Calculations on tetragonal Fe2Mn4Ni3Pt (P4mm) with rMS-RPBEl (remark: another spin order may be lower) yield a magnetic moment of 15.00 μB/formula unit. Calculations on hexagonal LaPdSi (P6_3/mmc) with r2SCAN yield a magnetic moment of 0.00 μB per formula unit. With HSE06, we obtain for ZnGaAsS (R3m) a total spin moment of 0.00 μB/formula unit. Calculations on Co3Fe (Pm-3m) with PBEsol yield a magnetic moment of 7.42 μB/formula unit. With r2SCAN+rVV10, we obtain for monoclinic LaPSe3Th (P2_1/m) a magnetic moment per formula unit of 0.00 μB. With optB88-vdW, we obtain for cubic AgF6NiRb2 (Fm-3m) a magnetic moment per formula unit of 1.0 μB. Calculations on orthorhombic SiTa3Te6 (Pnma) with r2SCAN yield a magnetic moment per formula unit of 0.00 μB. With r2SCAN, we obtain for Ba2SrZn (P4/mmm) a magnetic moment of 0.54 μB per formula unit. With r2SCAN, we obtain for triclinic AlPO4·H2O (P1) a M_tot per f.u. of 0.00 Bohr magnetons. Calculations on orthorhombic FeNiP (Pnma) with r2SCAN yield a total magnetic moment of 1.03 μB per formula unit. With r2SCAN, we obtain for tetragonal Ir3Sc4Sn (P4/mmm) a net moment per formula unit of 0.00 μB. Calculations on AlOI (Pca21) with r2SCAN+rVV10 yield a magnetic moment of 0.00 μB/formula unit. Calculations on triclinic Ca5DyFeO30Si6Ti5 (P1) with r2SCAN+U (remark: 4f moments left out; the magnetic order is undecided) yield a net magnetic moment of 5.00 μB/formula unit. Calculations on MgMnNi4Au2N2 (I4/mmm) with PBEsol+SOC (remark: not the ground state) yield a net magnetic moment of 3.53 μB per formula unit. Calculations on tetragonal PbPdTl6 (I4/m) with r2SCAN yield a total magnetic moment of 0.00 μB per formula unit. With r2SCAN, we obtain for monoclinic EuNaO12P4 (P2_1/c) a total magnetic moment per formula unit of 6.00 μB. Calculations on cubic AlMnNiSn (F-43m) with AM05 (remark: another spin order may be lower) yield a magnetic moment of 3.51 μB/formula unit. Calculations on GaNbSbO5 (C2/c) with r2SCAN+rVV10 yield a magnetic moment of 0.00 μB/formula unit. Calculations on monoclinic Bi2Cs2PuS6 (C2/m) with r2SCAN+rVV10 yield a total spin moment per formula unit of 0.00 μB. With r2SCAN, we obtain for orthorhombic O3Rb2Sn2 (Imma) a magnetic moment per formula unit of 0.00 μB. Calculations on monoclinic Ba3Be2O8Sr3 (C2) with r2SCAN yield a net magnetic moment of 0.00 μB per formula unit. Calculations on tetragonal FeMnSe2 (P-4m2) with rVV10+SOC (remark: doubtful: the run may have ended in a false, metastable or unconverged electronic or spin state; other calculations of this phase find no net moment) yield a total magnetic moment of 3.39 μB/formula unit. With SCAN, we obtain for rhombohedral Li3O8Os3Pd (R-3m) (remark: another spin order may be lower) a total spin moment of 3.0 μB/formula unit. Calculations on 2H-molybdenum diselenide with rev-vdW-DF2 yield a total spin moment of 0.00 μB/formula unit. Calculations on tetragonal CoPt7 (I4/mmm) with PBEsol (remark: not the ground state) yield a total spin moment of 0.00 μB per formula unit. Calculations on rhombohedral SSc2Se (R3m) with r2SCAN yield a total spin moment per formula unit of 0.00 μB. With PBEsol, we obtain for Ca3TeO6 (R-3) a magnetic moment per formula unit of 0.00 μB. Calculations on tetragonal LuSbZr (P4/nmm) with r2SCAN+rVV10 yield a magnetic moment of 0.00 μB per formula unit. With r2SCAN, we obtain for Hf2Ta2Sn (R-3m) a total magnetic moment per formula unit of 0.00 μB. With r2SCAN, we obtain for CeTiN2 (Pmmn) a net moment per formula unit of 0.00 μB. With r2SCAN+U, we obtain for triclinic La3Mo2O10 (P1) a magnetic moment of 1.00 μB per formula unit. With r2SCAN, we obtain for tetragonal ReTa2W (P4/mmm) a total magnetic moment of 0.00 μB per formula unit.